| compound | symmetry | case | theory | cubic forces at classical thermal displacements percent of harmonic | four phonon percent of heat carrying phonons scattering | tunnelling percent of conductivity |
|---|---|---|---|---|---|---|
| Al₂Mg₂CaN₄ | Cm | T/K = 300 | r²SCAN | 14 | 8 | 2 |
| Cu₂SiSeS₂ | Imm2 | T/K = 600 | r²SCAN | 29 | 26 | 7 |
| Fe3C-type Pt₃Si | - | T/K = 300 | r²SCAN | 21 | 13 | 25 |
| Ga₅Mn₂ | P4/mbm | T/K = 300 | r²SCAN | 20 | 12 | 6 |
| EuSbO₄ | P2₁/c | T/K = 600 | r²SCAN | 20 | 13 | 19 |
| Cu₃Mn | Pm-3m | T/K = 300 | r²SCAN | 18 | 14 | 3 |
| Hg2ZnTe3 | Cc | at 300 K | r2SCAN+rVV10 | 25 | 34 | 16 |
| In₄Sc₂O₉ | P-3c1 | T/K = 300 | r²SCAN | 16 | 4 | 5 |
| InAlO3 | P63/mmc | at 600 K | r²SCAN | 20 | 6 | 4 |
| Cr₄GaNiSe₈ | F-43m | T/K = 600 | r²SCAN | 26 | 12 | 5 |
| Na₂Sb₄O₇ | C2/c | T/K = 300 | r²SCAN | 17 | 16 | 26 |
| Cu2FeInSe4 | I-42m | at 300 K | r²SCAN | 23 | 18 | 1 |